Simulation summary

1. KMo(SO4)2 (P-3): r2SCAN+U formation energy -1.86 eV per atom
2. SrAgCu (P-6m2), (11-20) facet, film thickness 13.4 Å: LDA vacuum work function 3.00 eV
3. dysprosium nickel borocarbide (I4/mmm): Meep, on r2SCAN polarization extinction ratio (PER) of the wire grid at 193 nm 23.7 dB, optical transmission through the wire-grid polarizer (WGP) at 193 nm 28 %
4. B20 iron germanide (P213), (1 0 0) facet, Ge-terminated, with Fe beneath: r2SCAN outward shift δz of outer Ge atoms with respect to mid-slab 0.27 Å
5. Sr5MnS6 (C2/m): r2SCAN+rVV10 average Sr Bader charge 1.51 e, average Mn Bader charge 1.30 e, average S Bader charge -1.48 e
6. Ti3NiRh2GaAl2 (Amm2): r2SCAN stiffness coefficient c44 78.9 GPa, stiffness coefficient c55 93.7 GPa, stiffness coefficient c66 92.5 GPa
7. CsK4CuO2Se (P4/mmm), N substitutional on O, 1 of 8 replaced: LDA (remark: doubtful: it includes the strain energy of another functional's geometry) substitution energy E_sub 4.40 eV
8. Sc9S2 (Cmc21): r2SCAN N(EF) 0.63 per eV per atom
9. Mg5Zr (C2/m): r2SCAN computed bandgap energy 0.00 eV
10. Ti3WCu2 (P4/mmm): r2SCAN stiffness coefficient c11 211 GPa, stiffness coefficient c12 136 GPa, stiffness coefficient c13 120 GPa, stiffness coefficient c33 177 GPa, stiffness coefficient c44 64.3 GPa, stiffness coefficient c66 62.0 GPa
11. NiIrCl6 (P-31c): r2SCAN+rVV10 exfoliation energy 16.5 meV/Å²
12. La6Au2Al (Immm): r2SCAN formation energy -0.47 eV per atom
13. Y3AgGa3 (C2/m): r2SCAN stiffness coefficient c44 56.5 GPa, stiffness coefficient c55 47.3 GPa, stiffness coefficient c66 49.4 GPa, stiffness coefficient c15 -2.3 GPa, stiffness coefficient c25 6.3 GPa, stiffness coefficient c35 3.2 GPa
14. PdPtAg (P3m1): r2SCAN stiffness coefficient c11 298 GPa, stiffness coefficient c12 144 GPa, stiffness coefficient c13 122 GPa, stiffness coefficient c33 269 GPa, stiffness coefficient c44 38.1 GPa, stiffness coefficient c14 -19.2 GPa
15. B6Sb (R-3m): derived from diffusion Monte Carlo on cohesion (with LDA's fixed nodes) and from the RPA on formation and cohesion (on r2SCAN's orbitals) amount by which the random phase approximation underestimates the cohesive energy 0.36 eV per atom
16. Ba6Bi4O (P4/mnc): r2SCAN+rVV10 shifted to the HSE06 gap zero-frequency electronic refractive index 3.97, ε_inf 15.7, RI at 589 nm 3.18, Δn(λ → ∞) 0.666, birefringence Δn at 589 nm 0.541, energy at which direct absorption first reaches 1 per micrometre 0.40 eV
17. Nb4GaC2 (R-3m): PBEsol+DMFT largest lasting magnetic moment of any d shell in the paramagnetic regime 0.087 Bohr magnetons, largest instantaneous d-shell moment m_inst 1.698 Bohr magnetons, QP mass enhancement 1.086
18. C15 LuFe2 (Fd-3m): r2SCAN+SOC μ₀M_spin 0.92 T [measured: saturation moment per atom = 0.99 μB (C15)]
19. Ba8Sr6Pt (R-3): r2SCAN total ms (with SOC) 1.45 μB per formula unit
20. ScRuPtIn (F-43m): HSE06 computed bandgap energy 0.00 eV
21. Hf2TiS6 (C2/m), Ti self-interstitial, Δμ at the growth limit of lowest defect ΔHf: r2SCAN+rVV10 with HSE06 band edges (remark: further charges may be stable) E_form (EF at midgap) -2.22 eV
22. InGaZnO4 (R3m), +1% biaxial strain in the (10-10) plane: PBEsol (remark: doubtful) harmonic average of the effective mass of holes over crystal directions 1.018 m_e
23. NbVCrRu (P4mm): r2SCAN compression modulus 173 GPa
24. Zr3Ga2 (P4/mbm): r2SCAN mean ε2 over 800–2500 nm (interband only, no Drude term) 44